First-principles data

monoclinic Al2AsBi2In (Cm); PET-OMAD-S (machine-learned potential); cell volume: 363.4 Å³; number of formula units Z: 2
tetragonal Ta-W-Pd compound Ta2WPd (P4/nmm); r2SCAN; cell volume V (Z = 2): 132.9 Å³
Ga5Sb3Te3 (Pmm2); r2SCAN+rVV10; volume of the unit cell (11 atoms): 329.3 Å³
KGdSn2O6 (P4/mmm); MACE-MPA-0 (machine-learned potential); cell volume: 135.3 Å³; number of formula units Z: 1
triclinic Sc11Ga20OsO48 (scandium gallium osmium oxide) (P1); r2SCAN; unit-cell volume: 854.4 Å³; number of atoms in the cell: 80; volume per atom: 10.68 Å³
orthorhombic Mn-W-Cr-Fe compound Mn12W2CrFe (Imm2); PBEsol; volume of the conventional unit cell (32 atoms): 363.9 Å³; volume per atom: 11.37 Å³
wurtzite-derived BeCN2; PBE; cell volume: 99.52 Å³; number of atoms in the cell: 16
trigonal Al5GaP5Sb (P3m1); PBEsol; cell volume: 259.9 Å³; number of formula units Z: 1
monoclinic Mn-Pd-Au compound MnPd2Au2 (C2/m); r2SCAN; unit cell volume: 319.0 Å³; number of formula units Z: 4
TiPdIrAu (I-4m2); r2SCAN; unit cell volume (Z = 2): 122.2 Å³
tetragonal AlFe2GaIr2Ti2 (P-4m2); PBEsol; volume of the unit cell (8 atoms): 103.9 Å³; volume per atom: 12.99 Å³
trigonal NaLiSc2S4 (sodium lithium scandium sulfide) (P3m1); HSE06; unit cell volume: 307.9 Å³; number of formula units Z: 2; volume per atom: 19.24 Å³
orthorhombic Pb2ZnS3 (lead zinc sulfide) (Cmcm); r2SCAN; volume of the conventional unit cell: 569.2 Å³; number of atoms in the cell: 24
tetragonal BO4W (I4_1/a); r2SCAN; volume of the conventional unit cell: 189.6 Å³; number of atoms in the cell: 24
hexagonal Cr12P7 (chromium phosphide) (P-6); r2SCAN+rVV10; unit-cell volume: 238.3 Å³; number of formula units Z: 1
fcc Ni; LDA; unit cell volume (4 atoms): 40.11 Å³
orthorhombic Li2NaO4P (Cmc2_1); r2SCAN; cell volume (32 atoms): 328.0 Å³
Zn5TeSe4 (R3m); r2SCAN+rVV10; volume of the unit cell (hexagonal axes, 30 atoms): 705.9 Å³
Ta2Nb2As3P5 (P1); r2SCAN; volume of the unit cell: 201.8 Å³; number of formula units Z: 1; volume per atom: 16.81 Å³
monoclinic In3GaAl2Sb6 (indium gallium aluminum antimonide) (Pm); r2SCAN; cell volume V: 385.6 Å³; number of formula units Z: 1
BaAl2Si2 (I4/mmm); PBEsol; conventional cell volume: 212.2 Å³; number of atoms in the cell: 10
Sc2IrAl (P4/mmm); PET-OMat-S (machine-learned potential); volume of the conventional unit cell (Z = 1): 72.07 Å³; volume per atom: 18.02 Å³
trigonal Rb2Ba2Ir2O9 (rubidium barium iridium oxide) (P-3m1); r2SCAN; conventional cell volume: 235.7 Å³; number of atoms in the cell: 15; volume per atom: 15.71 Å³
La2Cu2SbP (P-6m2); PET-OMat-S (machine-learned potential); unit cell volume: 135.2 Å³; number of formula units Z: 1
orthorhombic Sc-Hf-Zr-Ir compound Sc3HfZr2Ir6 (Cmmm); PET-OMat-S (machine-learned potential); unit cell volume (24 atoms): 418.2 Å³
tetragonal Ba3PbHf2O9 (barium lead hafnium oxide) (P4/mmm); MACE-MPA-0 (machine-learned potential); unit cell volume (Z = 1): 230.8 Å³
hexagonal Ti2ScN (titanium scandium nitride) (P6_3/mmc); PET-OMat-S (machine-learned potential); conventional cell volume: 122.1 Å³; number of atoms in the cell: 8
hexagonal ZrI2 (zirconium iodide) (P6_3/mmc); r2SCAN+rVV10; unit cell volume: 185.0 Å³; number of atoms in the cell: 6
Zn4Se3S (P-43m); r2SCAN+rVV10; conventional cell volume: 173.2 Å³; number of formula units Z: 1
orthorhombic ClCuHgS (Pmma); HSE06+D3; volume of the unit cell (16 atoms): 351.0 Å³; volume per atom: 21.94 Å³
tetragonal NaRhSi (sodium rhodium silicide) (P4/nmm); r2SCAN+rVV10; unit cell volume (6 atoms): 111.5 Å³
orthorhombic InTe2 (indium telluride) (Cmcm); r2SCAN+rVV10; unit cell volume: 369.5 Å³; number of atoms in the cell: 12